First-principles data

Formula, Symmetry, Case, Method, Result
SnGeO4, #65, biaxially strained by -1.2% in the (100) plane, mBEEF, volume 11 Å^3/atom
NiAs-type scandium monotelluride, -, "wavelength: 633, thickness: 10", "r²SCAN, for the best-conducting or the mean polarisation", ħω_p of the lowest plasmon (most conductive polarisation or polarisation average) 2.00 eV
AgPd, #12, -, PBEsol+DMFT, maximum PM-phase persistent d-shell moment 0.013 Bohr magnetons; largest instantaneous d-shell moment m_inst 0.587 Bohr magnetons; mass enhancement m*/m 1.036
Rb3PuF6, P21/c, -, r2SCAN meta-GGA, volume 22 Å^3/atom
Cr2V(001) surface, #139, slab thickness = 8.6 Å, PBEsol+DMFT, maximum PM-phase persistent d-shell moment 2.204 Bohr magnetons; largest instantaneous d-shell moment m_inst 2.951 Bohr magnetons
Bi2RhLa, #139, -, r²SCAN+rVV10, shortest Rh–Bi distance 2.74 Å; Bi–Bi nearest-neighbor distance 3.27 Å; shortest La–Rh distance 3.31 Å
MgPd2Pt5, I4/mmm, -, r²SCAN+rVV10, modulus of rigidity (G) 83 GPa; Young's modulus (Y) 222 GPa
AuNa2CsO2, #58, -, r2SCAN meta-GGA, average atomic basin volume of cesium from Bader analysis 33.8 Å^3; average atomic basin volume of sodium from Bader analysis 9.2 Å^3; average atomic basin volume of gold from Bader analysis 30.5 Å^3; average atomic basin volume of oxygen from Bader analysis 18.4 Å^3